DFT (PBEsol) predicts that GaAlO3 [R3c] has a conventional cell volume (hexagonal axes) of 273.4 Å³ and a number of formula units Z of 6.

DFT (r2SCAN) predicts that Cr₂LiO₄ [Pmc2₁, #26] has a conventional cell volume (Z = 2) of 132.4 Å³.

WC predicts that NbSb [P2₁3, #198] has a volume of the unit cell of 156.8 Å³ and a number of atoms in the cell of 8.

DFT (r2SCAN) gives BaAsF5 [P-1] a cell volume V of 222.6 Å³, a number of atoms in the cell of 14 and a volume per atom of 15.90 Å³.